According to PBEsol+U, ScSnMoO6 (P42nm) (remark: signs depend on the cell's orientation) has a piezoelectric strain coefficient (d15) of 1.8 pC/N, a piezoelectric strain coefficient (d31) of 0.3 pC/N and a piezoelectric strain coefficient (d33) of -2.1 pC/N. At the r²SCAN level, orthorhombic CuGa₅ (Cmmm) shows a plasma frequency of 8.89 eV, a rms Fermi velocity of 12.1 ×10⁵ m/s, a resistivity times mean free path of 7.86 ×10⁻¹⁶ Ω m², a lowest plasma frequency of 7.62 eV, a highest plasma frequency of 9.86 eV and a resistivity times mean free path along best axis of 6.38 ×10⁻¹⁶ Ω m². According to r²SCAN, TmFeO3 (P63cm) has a Curie Weiss temperature without 4f moments of -990 K. According to r²SCAN + spin-orbit coupling, monoclinic C₁₇H₁₉ClN₂O₃ (C2) has a valence spin splitting of 0.00 meV and a conduction spin splitting of 0.00 meV. At the r²SCAN+rVV10 level, orthorhombic Fr₂PdSe₂ (Immm) shows an energy above hull of 0.0 meV/atom, a density of 7.14 g/cm³ and a formation energy with spin-orbit coupling of -1.017 eV/atom. According to r²SCAN, V2PdSi2 (P4/mbm) (-1.5% biaxial strain in the (001) plane) has a strain normal to the (001) plane of 1.965 %. According to LAK, orthorhombic Rb₂SiAsP (Ima2) (remark: doubtful: it includes the strain energy of another functional's geometry) has a formation energy of -0.57 eV/atom. According to r²SCAN+rVV10 shifted to the HSE06 gap, GdCl2 (R3m) has a calculated onset above band gap of 0.50 eV, an onset of direct absorption at 10 per μm of 2.19 eV, a direct absorption at 589 nm of 6.6 per μm and an efficiency of an ideal solar cell 0.5 μm thick by direct absorption of 18.0 %.